amorphous Si74Al26 oxynitride with 35% N
functional: a learned potential
density: 2.689 g/cm³
number density: 80.459 atoms/nm³
mean coordination of the cations: 4.040

Ba2TiSe4 (space group P2_1/m, monoclinic), neutral V_Se (site 2 of 3), 28-atom simulation cell
functional: HSEsol
calculated widest gap near the Fermi level: 1.202 eV
calculated gap between filled and empty levels: 1.067 eV
net spin moment of the cell: 2 μB
largest spin moment on one atom: 1.223 μB

Ti4C2O (space group C2/m, monoclinic)
functional: r2SCAN+DMFT at 600 K with a fixed double counting
magnetic ions' share of the states at the poorer edge of the gap by DMFT, taken as 0 if there is no gap or a wide band sets it: 0.00 %

CeV2O6(IO3) (space group Pbcm)
functional: HSE06 hybrid DFT
sizes of the largest moments within atomic spheres (Ce): 0.94 μB

Ir6CoGa5(001) surface (space group Immm, orthorhombic), 6.4-Å-thick slab
functional: GGA-PBEsol
work function: 5.20 eV

Ca4Sb2S (space group I-42d, tetragonal)
functional: r2SCAN+rVV10
bulk over shear modulus: 2.01
longitudinal sound speed: 4.30 km/s
transverse sound speed: 2.35 km/s
mean sound speed: 2.62 km/s
Debye temperature: 257 K
minimum lattice thermal conductivity: 0.54 W/(m K)

HfNb3N6 (space group P21/m)
functional: the RPA on formation and cohesion (on r2SCAN's orbitals)
formation energy by the RPA: -1.07 eV per atom
cohesive energy by the RPA: 6.65 eV per atom

Si2O3Se (space group Ima2, orthorhombic)
functional: r2SCAN meta-GGA
net magnetic moment: 0.00 μB/atom